Calculated properties

MnAl5 (P-62m) was studied in DFT-r2SCAN, where its real dielectric function ε1(633 nm) equals -17 and its imaginary relative permittivity (2nk) at 633 nm equals 47.
Within DFT-r2SCAN, rhombohedral Y3Ni8Ga (R3m) is found to have a real dielectric function ε1(633 nm) of -3.3 and an imaginary relative permittivity (2nk) at 633 nm of 23.
Within DFT-r2SCAN, orthorhombic CuPdSe2 (Pmna) is found to have a real dielectric function ε1(633 nm) of 2.8 and an imaginary relative permittivity (2nk) at 633 nm of 13.
trigonal CaY2Ag3 (P-3m1) was studied in DFT-r2SCAN, where its real dielectric function ε1(633 nm) equals -2.8 and its imaginary relative permittivity (2nk) at 633 nm equals 4.2.
tetragonal CaNi4In6 (I-42m) was studied in DFT-r2SCAN, where its real dielectric function ε1(633 nm) equals 7.9 and its imaginary relative permittivity (2nk) at 633 nm equals 28.
Within DFT-r2SCAN, tetragonal Pd2AgAu3 (P4/mmm) is found to have a real dielectric function ε1(633 nm) of -8.5 and an imaginary relative permittivity (2nk) at 633 nm of 15.
tetragonal trititanium aluminide (I4/mmm) was studied in DFT-r2SCAN, where its real dielectric function ε1(633 nm) equals -0.18 and its imaginary relative permittivity (2nk) at 633 nm equals 27.
LiPd4HgP (P4/mmm) was studied in DFT-r2SCAN, where its real dielectric function ε1(633 nm) equals -6.5 and its imaginary relative permittivity (2nk) at 633 nm equals 19.
Within DFT-r2SCAN, orthorhombic La3Zn11 (Immm) is found to have a real dielectric function ε1(633 nm) of -7.3 and an imaginary relative permittivity (2nk) at 633 nm of 28.
Within DFT-r2SCAN, YNiC (P42/mmc) is found to have a real dielectric function ε1(633 nm) of 3.6 and an imaginary relative permittivity (2nk) at 633 nm of 12.
orthorhombic CaYRhGa (Amm2) was studied in DFT-r2SCAN, where its real dielectric function ε1(633 nm) equals -6.8 and its imaginary relative permittivity (2nk) at 633 nm equals 17.
Within DFT-r2SCAN, monoclinic Ta4Mo3 (C2/m) is found to have a real dielectric function ε1(633 nm) of -0.04 and an imaginary relative permittivity (2nk) at 633 nm of 24.
Within DFT-r2SCAN, tetragonal MoIr5Ga4 (P4/mmm) is found to have a real dielectric function ε1(633 nm) of -1.0 and an imaginary relative permittivity (2nk) at 633 nm of 19.
tetragonal V4WMn5 (P4/mmm) was studied in DFT-r2SCAN, where its real dielectric function ε1(633 nm) equals 5.6 and its imaginary relative permittivity (2nk) at 633 nm equals 19.
Within DFT-r2SCAN, Y2NiPt2 (Immm) is found to have a real dielectric function ε1(633 nm) of -2.8 and an imaginary relative permittivity (2nk) at 633 nm of 21.
Within DFT-r2SCAN, monoclinic LaCuZn (C2/m) is found to have a real dielectric function ε1(633 nm) of -8.6 and an imaginary relative permittivity (2nk) at 633 nm of 19.
orthorhombic ScCuAl2 (Cmcm) was studied in DFT-r2SCAN, where its real dielectric function ε1(633 nm) equals -0.95 and its imaginary relative permittivity (2nk) at 633 nm equals 26.
Within DFT-r2SCAN, monoclinic Sr2RuGa2 (C2/m) is found to have a real dielectric function ε1(633 nm) of -1.9 and an imaginary relative permittivity (2nk) at 633 nm of 15.
Within DFT-r2SCAN, orthorhombic Ti2AlSn3 (Amm2) is found to have a real dielectric function ε1(633 nm) of 11 and an imaginary relative permittivity (2nk) at 633 nm of 23.
Within DFT-r2SCAN, Sc8IrGa3 (P63mc) is found to have a real dielectric function ε1(633 nm) of 1.7 and an imaginary relative permittivity (2nk) at 633 nm of 20.
Within DFT-r2SCAN, tetragonal Ti4Ag3 (I4/mmm) is found to have a real dielectric function ε1(633 nm) of -2.9 and an imaginary relative permittivity (2nk) at 633 nm of 29.
YIr2In7 (I4/mmm) was studied in DFT-r2SCAN, where its real dielectric function ε1(633 nm) equals -1.3 and its imaginary relative permittivity (2nk) at 633 nm equals 20.
tetragonal Pt12Si5 (I4/m) was studied in DFT-r2SCAN, where its imaginary relative permittivity (2nk) at 633 nm equals 23.
rhombohedral CaSn2Sb2 (R-3m) was studied in r2SCAN+rVV10, where its real dielectric function ε1(633 nm) equals 22 and its imaginary relative permittivity (2nk) at 633 nm equals 24.